Computed values

| Crystal | Space group | Case | Functional | Remark | me* [m_0] |
|---|---|---|---|---|---|
| magnesium ferrite | Imma, #74 | - | r2SCAN+U | - | 2.40 |
| CH7F5N6O2S | P-1 | - | mBEEF | - | 8.98 |
| SnZnBi₂O₆ | P2₁/c, #14 | - | r2SCAN | - | 0.89 |
| SrNpBr6 | C2/m | - | r2SCAN+rVV10 | - | 7.60 |
| La3BiO4Br4 | Pmm2 | - | r2SCAN+rVV10 | - | 1.20 |
| HgK₂Se | Fm3̄m, #225 | - | r2SCAN+rVV10 | - | 0.44 |
| C₈H₂Cl₄O₄ | C2/m, #12 | pressurized to 3 GPa | HSE06+D3 | doubtful | 1.98 |
| RhAg₂RbF₆ | R3̄, #148 | - | rVV10 | - | 0.56 |
| Tl₃SeI | P6₃/mmc, #194 | - | r2SCAN+rVV10 | - | 0.23 |
| C₁₂H₈CdI₂N₄O | P2₁, #4 | - | r2SCAN+rVV10 | - | 3.90 |
| Ga₃LiI₄ | I4/mmm, #139 | - | r2SCAN+rVV10 | - | 0.31 |
| GaCuRbF₆ | C2, #5 | - | r2SCAN | - | 34.00 |
| Pr4Si3S12 | R3c | - | r2SCAN | - | 1.80 |
| ZnKP | P6₃/mmc, #194 | - | HSE06 with spin-orbit coupling where it matters, over all directions | - | 0.22 |
| NaCsGe₂H₆ | Pm, #6 | - | PBEsol | - | 0.54 |
| CaNaCs₂Br₅ | Cmc2₁, #36 | - | r2SCAN+rVV10 | - | 0.44 |
| TiCsSe₃ | P1̄, #2 | - | r2SCAN+rVV10 | - | 1.50 |
| C₅H₈BF₃N₂ | P2₁/m, #11 | - | r2SCAN+rVV10 | - | 3.00 |
| C₁₆H₆S₆ | C2/c, #15 | pressurized to 3 GPa | EV93 | - | 2.70 |
| Tl2AgAl3F12 | R-3m | - | r2SCAN | - | 1.40 |
| RbB₃H₈ | Cmcm, #63 | - | r2SCAN | - | 1.30 |
| Cs2LaPuO6 | Fm-3m | - | r2SCAN | - | 22.00 |
| AlTe | Fmm2 | - | r2SCAN+rVV10 | - | 0.38 |
| lead scandium tantalate | P4/mmm, #123 | - | vdW-DF-C09 | doubtful | 0.44 |